Simulation summary

According to GW (G0W0 from r²SCAN), BaSnGe3O9 (#188) has a calculated band gap of 5.88 eV.

According to r2SCAN meta-GGA, La3Cu2Ga4 (#8) has a resistivity times mean free path along worst axis of 44.1 ×10⁻¹⁶ Ω m².

At the r2SCAN meta-GGA level, Ca4Au3Ga (Pmm2) shows a plasma frequency of 3.53 eV, a rms Fermi velocity of 4.28 ×10⁵ m/s, a resistivity times mean free path of 19.2 ×10⁻¹⁶ Ω m², a lowest plasma frequency of 2.77 eV, a highest plasma frequency of 4.20 eV and a resistivity times mean free path along best axis of 15.2 ×10⁻¹⁶ Ω m².

At the r²SCAN+rVV10 level, recoil-free γ-ray resonance absorption by europium-151 in CH4EuNaO7P2 (#14) shows an isomer shift against EuF3 (Eu) of 1.2 mm/s.

At the r²SCAN+rVV10 with HSE06 band edges level, an InGa3N4(010) [Cm] [wurtzite (11-20)]/CdP2(100) [Pna21] heterostructure shows a valence offset (film less substrate) of -0.587 eV and a conduction offset (film less substrate) of -0.517 eV.

At the r²SCANh level, ScSbS3 (Pnma) shows a volume of 22.2 Å³ per atom.

At the r2SCAN meta-GGA level, CeIrIn5 (#123) (remark: metallic, and in good metals electrons carry most of the heat) shows a bulk over shear modulus of 1.71, a longitudinal sound speed of 3.92 km/s, a transverse sound speed of 2.25 km/s, a mean sound speed of 2.50 km/s, a Debye temperature of 259 K and a minimum lattice thermal conductivity of 0.57 W/(m K).

At the PBEsol with spin–orbit coupling level, Pd4Au3In (#139) shows an electron phonon coupling lambda of 0.08, a three lowest branches share of lambda of 25 %, a superconducting temperature of 0.00 K, a superconducting temperature anisotropic of 0.00 K, a Sommerfeld coefficient with phonon enhancement of 3.7 mJ/(K² mol of formula units) and a states of both spins at Fermi level of 0.18 per eV per atom.